Within r2SCAN, La4RuPt2 in Pbam is found to have an electric field gradient (EFG) V_zz at ruthenium nuclei of -5.43 ×10²¹ V/m², an asymmetry parameter of the electric field gradient at Ru of 0.69, an absolute value of eQV_zz/h at the ruthenium nucleus of 60.4 MHz and a highest ν_NQR(Ru) of 16.8 MHz.
Within r2SCAN, cherepanovite (rhodium monoarsenide) is found to have an electric field gradient (EFG) V_zz at rhodium nuclei of -1.18 ×10²¹ V/m², an asymmetry parameter of the electric field gradient at Rh of 0.21, an electric field gradient (EFG) V_zz at arsenic nuclei of 9.14 ×10²¹ V/m², an asymmetry parameter of the electric field gradient at As of 0.93, an absolute value of eQV_zz/h at the arsenic nucleus of 68.7 MHz and a highest ν_NQR(As) of 39.0 MHz.